DFT results

Crystal, Symmetry, System, Method, "Phonon-limited resistivity at 77 K from the Ziman formula (r2SCAN, including any spin-orbit correction) [μΩ cm]"
Sc₄Bi₃Se, No. 166, spin-orbit: if heavy, "the Boltzmann equation for a metal (r2SCAN, scaled by Ziman's formula, with PBEsol's spin-orbit correction)", 10.12
ScPt₂Zn, No. 139, spin-orbit: if heavy, "the Boltzmann equation for a metal (r2SCAN, scaled by Ziman's formula, with PBEsol's spin-orbit correction)", 1.56
Sc₃PbS, No. 63, -, "the Boltzmann equation for a metal (r2SCAN, scaled by Ziman's formula, with PBEsol's spin-orbit correction)", 16.29